Calculated properties

According to r2SCAN+rVV10, ScAl$_3$(110) (Pm$\bar{3}$m) deposited on LaCuOS(102) (P4/nmm) has a shortest film–substrate distance of 1.99 Å and an interfacial dipole energy of 0.56 eV.
At the r2SCAN+rVV10 level, Ba$_2$TiO$_4$(10$\bar{1}$) (P2$_1$/c) deposited on ZrS$_3$(001) (P2$_1$/m) shows a work of interfacial separation of 0.36 J/m2, a shortest film–substrate distance of 3.02 Å and an interfacial dipole energy of -0.36 eV.
At the DFT-r2SCAN level, K$_2$Mg$_5$Sn$_3$ in I4/mmm shows an intraband plasma frequency of 1.43 eV, a v$_F$,rms of 2.60 ×10⁵ m/s, an interconnect figure of merit ρλ of 69.6 ×10⁻¹⁶ Ω m², a minimum plasma frequency of 0.42 eV, a largest intraband plasma frequency of 1.72 eV and a resistivity × MFP along the best axis of 48.3 ×10⁻¹⁶ Ω m².
At the r2SCAN+rVV10 and r2SCAN level, Na2HPO3·5H2O in Pmn21 shows an electron Fröhlich parameter α$_e$ of 3.60, a polaron binding energy for electrons of 231 meV, a conduction-band polaron mass of 1.8 m_e and an effective longitudinal optical phonon frequency of 61 meV.
At the r2SCAN+U level, the (100) surface plane of spinel nickel germanate shows a surface energy per unit area of 1.66 J/m2.
According to DFT-HSE06, CaInF$_5$ in C2/c has an ε$_∞$ of 1.99, a n of 1.41, an optical anisotropy Δn of 0.015, a R (below E$_g$) of 0.029 and a high-frequency polarizability α$_∞$ of 6.70 Å³ per formula unit.
At the SevenNet-l3i5 (machine-learned potential) level, the (100) surface plane of LaPdMnGe$_2$ in I$\bar{4}$m2 (8.5 Å slab) shows a surface energy per unit area of 0.97 J/m2.
At the r2SCAN+rVV10 level, Ag2CdZn3Ga2S8 in P-4 shows a magnetic moment per atom of 0.00 μ_B/atom.
According to DFT-HSE06, AgZr$_6$Al in P4/mmm (using the MgZr$_6$Al cell parameters) has a theoretical energy band gap of 0.00 eV.
According to DFT-r2SCAN, Na$_2$Cu(NO$_3$)$_4$ in P2$_1$/c has a vibrational Helmholtz free energy at 50 K of 98 meV atom⁻¹, a vibrational Helmholtz free energy at 100 K of 95 meV atom⁻¹, a vibrational Helmholtz free energy at 200 K of 83 meV atom⁻¹, a vibrational Helmholtz free energy at 298 K of 63 meV atom⁻¹, a vibrational Helmholtz free energy at 600 K of -26 meV atom⁻¹ and a vibrational Helmholtz free energy at 1000 K of -194 meV atom⁻¹.
According to r2SCAN+U, manganese(III) carbonate in P1 has an electron DOS effective mass of 3.3 m_e, an effective density of states in the conduction band at 300 K of 1.5e+20 per cm³, a separation between the lowest conduction band and the next one of the same spin of 0.25 eV, a hole eff. mass of 32 m_e, a density-of-states mass m$_d$* for holes of 12 m_e and an effective valence band density of states (300 K) of 9.9e+20 per cm³.
According to DFT-HSE06, Lu4InGaN2 in P-6m2 has a bulk modulus K of 103 GPa.
At the B1WC level, HfSn$_2$PtS$_8$ in P3m1 (+1.2% (0001) biaxial strain) shows a strong-absorption onset (α = 10 μm⁻¹) of 2.495 eV, a reflectivity at 589 nm of 28.89 %, a real refractive index (589 nm) of 3.324, an absorption index k at 589 nm of 0.009, a real refractive index (193 nm) of 2.713 and an absorption index k at 193 nm of 1.852.
According to r2SCAN+rVV10, Cm ScAl3N4(010) [wurtzite (11-20)] on P21/m HfSe3(10-1) has a work of interfacial separation of 0.77 J/m2, a shortest film–substrate distance of 2.09 Å and an interfacial dipole energy of -1.27 eV.
At the HSE06+SOC level, electrons in Ba3SrY2Sb2O12 in R3 shows a maximum power factor per unit relaxation time (PF/τ) for Seebeck magnitudes ≥ 100 μV/K at 300 K of 2.6 ×10¹⁰ W/(m K² s) and a maximum power factor per unit relaxation time (PF/τ) for Seebeck magnitudes ≥ 100 μV/K at 600 K of 17 ×10¹⁰ W/(m K² s).
At the DFT-r2SCAN level, the (110) surface plane of HfNb$_6$Mo$_2$ in C2/m shows a surface energy per unit area of 2.51 J/m2.